When AuGe(PO4)2 (space group C2/m) is calculated with DFT (r2SCAN), the minimum P–O interatomic distance is 1.52 Å, the minimum Ge–O interatomic distance is 1.84 Å and the minimum Au–O interatomic distance is 2.02 Å.

We ran DFT (r2SCAN) on ScRu2Ga (space group No. 123) and found that its minimum Ru–Ga interatomic distance is 2.62 Å and its minimum Sc–Ru interatomic distance is 2.76 Å.

We ran DFT (r2SCAN) on IrGe2 (space group No. 64) and found that its NN Ge–Ge separation is 2.48 Å and its minimum Ir–Ge interatomic distance is 2.55 Å.

We ran DFT (r2SCAN) on Cu7Au3Ga4 (space group No. 12) and found that its minimum Cu–Ga interatomic distance is 2.45 Å, its NN Cu–Cu separation is 2.48 Å, its minimum Cu–Au interatomic distance is 2.62 Å and its minimum Au–Ga interatomic distance is 2.68 Å.

We ran DFT (r2SCAN) on YTa3O9 (space group No. 62) and found that its minimum Ta–O interatomic distance is 1.93 Å and its minimum Y–O interatomic distance is 2.36 Å.

When Rh5Pt4 (space group No. 139) is calculated with DFT (r2SCAN), the NN Rh–Rh separation is 2.66 Å and the minimum Rh–Pt interatomic distance is 2.73 Å.

When Zr3Fe8Ga (space group No. 156) is calculated with DFT (r2SCAN), the NN Fe–Fe separation is 2.46 Å, the minimum Fe–Ga interatomic distance is 2.83 Å and the minimum Zr–Fe interatomic distance is 2.84 Å.

We ran r2SCAN+rVV10 on RaAl2Br8 (space group No. 13) and found that its minimum Al–Br interatomic distance is 2.31 Å and its minimum Ra–Br interatomic distance is 3.39 Å.

We ran r2SCAN+rVV10 on monohydrocalcite (CaCO3·H2O) and found that its minimum H–O interatomic distance is 0.98 Å, its minimum C–O interatomic distance is 1.27 Å and its minimum Ca–O interatomic distance is 2.39 Å.

When BaZnP (space group No. 12) is calculated with r2SCAN+rVV10, the minimum Zn–P interatomic distance is 2.39 Å and the minimum Ba–P interatomic distance is 3.21 Å.

We ran r2SCAN+U on Sr2EuCu2NbO8 (space group No. 140) and found that its minimum Cu–O interatomic distance is 1.94 Å, its minimum Nb–O interatomic distance is 1.95 Å, its minimum Eu–O interatomic distance is 2.44 Å and its minimum Sr–O interatomic distance is 2.73 Å.

When Sr2SnO2S2 (space group C2/m) is calculated with DFT (r2SCAN), the minimum Sn–O interatomic distance is 1.98 Å, the minimum Sr–O interatomic distance is 2.41 Å and the minimum Sn–S interatomic distance is 2.66 Å.

When Ta2Nb7 (space group No. 12) is calculated with DFT (r2SCAN), the NN Nb–Nb separation is 2.82 Å and the minimum Ta–Nb interatomic distance is 2.86 Å.

We ran DFT (r2SCAN) on MnCrNbTe4 (space group No. 8) and found that its minimum Cr–Te interatomic distance is 2.73 Å, its minimum Mn–Te interatomic distance is 2.76 Å and its minimum Nb–Te interatomic distance is 2.81 Å.

We ran DFT (r2SCAN) on Ir2InGa2 (space group No. 127) and found that its minimum Ir–Ga interatomic distance is 2.59 Å and its minimum Ir–In interatomic distance is 2.79 Å.

When Pd4Ag7Au (space group No. 2) is calculated with DFT (r2SCAN), the NN Ag–Ag separation is 2.80 Å, the minimum Pd–Ag interatomic distance is 2.83 Å and the minimum Pd–Au interatomic distance is 2.83 Å.

We ran r2SCAN+rVV10 on K2TcOCl5 (space group No. 62) and found that its minimum Tc–O interatomic distance is 1.63 Å, its minimum Tc–Cl interatomic distance is 2.37 Å and its minimum K–Cl interatomic distance is 3.16 Å.

We ran DFT (r2SCAN) on LaMoMnSi2 (space group No. 119) and found that its minimum Mn–Si interatomic distance is 2.52 Å, its minimum Mo–Si interatomic distance is 2.52 Å and its minimum La–Si interatomic distance is 3.18 Å.

We ran DFT (r2SCAN) on CeMg2Cu9 (space group No. 194) and found that its NN Cu–Cu separation is 2.45 Å, its minimum Mg–Cu interatomic distance is 2.85 Å and its minimum Ce–Cu interatomic distance is 2.89 Å.

We ran r2SCAN+U on Li5Mn6O12 (space group P1) and found that its minimum Mn–O interatomic distance is 1.88 Å and its minimum Li–O interatomic distance is 1.98 Å.

We ran DFT (r2SCAN) on Sr2Ni3RhAs4 (space group No. 115) and found that its minimum Ni–As interatomic distance is 2.40 Å, its minimum Rh–As interatomic distance is 2.50 Å and its minimum Sr–As interatomic distance is 3.20 Å.

When MgGa2Sn (space group No. 123) is calculated with DFT (r2SCAN), the minimum Ga–Sn interatomic distance is 3.04 Å and the minimum Mg–Ga interatomic distance is 3.04 Å.

We ran DFT (r2SCAN) on Ni21In2P6 (space group No. 225) and found that its minimum Ni–P interatomic distance is 2.14 Å, its NN Ni–Ni separation is 2.36 Å and its minimum Ni–In interatomic distance is 2.57 Å.

We ran r2SCAN+U+rVV10 on Rb2VI5Br (space group No. 42) and found that its minimum V–Br interatomic distance is 2.41 Å, its minimum V–I interatomic distance is 2.77 Å and its minimum Rb–I interatomic distance is 3.77 Å.